{"compound": "C-type Y2O3", "system": "Ca substitutional on Y neighboring a F substitutional on O", "method": "HSE", "donor level (+/0) above Ev [eV]": 0.36, "donor level (+/0) below Ec [eV]": 5.30}
{"compound": "La5Y3S8", "space_group": "R-3m", "method": "r²SCAN", "remark": "metallic, and in good metals electrons carry most of the heat", "K/μ": 2.06, "longitudinal speed of sound [km/s]": 5.25, "transverse wave speed cT [km/s]": 2.85, "mean sound velocity vm [km/s]": 3.18, "θ_Debye [K]": 329, "theoretical minimum κL [W m-1 K-1]": 0.74}
{"compound": "wurtzite GaN", "space_group": "P63mc", "system": "Li on Ga's site next to interstitial F", "method": "HSE", "remark": "Li_Ga–F_i(+1) can rearrange into a lower defect; Li_Ga–F_i(0) can rearrange into a lower defect; Li_Ga–F_i can rearrange into a lower defect", "donor level (+/0) above Ev [eV]": 0.38, "donor level (+/0) below Ec [eV]": 2.81}
{"compound": "HfZr3O", "space_group": "Pm-3m", "method": "DFT-LDA", "lowest zone-center optical phonon frequency (negative if imaginary) [1/cm]": 141.7}